Simulation summary

- Co3(C2O4)(SeO3)2 (space group C2/m): r2SCAN+U crystal density 4.12 g/cm^3, formation energy with respect to competing phases 98 meV atom⁻¹
- Cu3TaTe4 (space group P-43m): r2SCAN crystal density 6.91 g/cm^3, formation energy with respect to competing phases -96 meV atom⁻¹, atomisation energy per atom 3.92 eV per atom
- trigonal Ba3MgSi2O8 (space group P-3m1): r2SCAN crystal density 5.18 g/cm^3, formation energy with respect to competing phases 5 meV atom⁻¹, atomisation energy per atom 6.07 eV per atom
- α-cadmium chromate: r2SCAN crystal density 4.41 g/cm^3, formation energy with respect to competing phases -109 meV atom⁻¹, atomisation energy per atom 4.36 eV per atom [expt.: density 4.5 g/cm³ (orthorhombic, 298 K)]
- tetragonal calcium scandium silicide (CaScSi) (space group I4/mmm): r2SCAN crystal density 2.56 g/cm^3, formation energy with respect to competing phases 67 meV atom⁻¹, atomisation energy per atom 4.18 eV per atom, density of states at the Fermi level 0.42 per eV per atom
- trigonal gallium aluminum phosphide (Ga2AlP3) (space group P3m1): PBEsol crystal density 3.550 g/cm^3, mean nearest-neighbour distance 2.357 Å, unit-cell edge length a 3.853 Å, unit-cell edge length c 9.435 Å, average P-site bond length (4 nearest neighbors) 2.359 Å
- orthorhombic Sr-Pd-Tl compound SrPdTl2 (space group Cmcm): r2SCAN crystal density 9.69 g/cm^3, formation energy with respect to competing phases -34 meV atom⁻¹, density of states at the Fermi level 0.49 per eV per atom
- tetragonal strontium ferrate(VI) (SrFeO4) (space group I4_1/a): r2SCAN+U crystal density 4.18 g/cm^3
- tetragonal titanium beryllium silicide (TiBeSi2) (space group P4/nmm): r2SCAN crystal density 3.71 g/cm^3, atomisation energy per atom 4.87 eV per atom, density of states at the Fermi level 0.17 per eV per atom
- triclinic K3RhH4F10 (space group P-1): r2SCAN+rVV10 crystal density 2.80 g/cm^3, atomisation energy per atom 3.71 eV per atom
- trigonal Eu2O2Br (space group P-3m1): r2SCAN crystal density 6.85 g/cm^3, formation energy with respect to competing phases -101 meV atom⁻¹, atomisation energy per atom 5.33 eV per atom, density of states at the Fermi level 1.73 per eV per atom
- rhombohedral strontium manganese oxide (Sr7Mn2O10) (space group R-3m): r2SCAN crystal density 4.90 g/cm^3, formation energy with respect to competing phases 93 meV atom⁻¹, atomisation energy per atom 5.24 eV per atom